Al2SiTe6 (#15) by r2SCAN+rVV10 shifted to the HSE06 gap → refractive index at 589 nm (at 11° from c) 2.93, refractive index at 589 nm (along b) 3.27, refractive index at 589 nm (at 40° from a) 3.97
Ba2HgSbP (P21/m) by r2SCAN+rVV10 shifted to the HSE06 gap → refractive index at 589 nm (along b) 3.44, refractive index at 589 nm (at 53° from a) 3.60, refractive index at 589 nm (at 36° from c) 3.69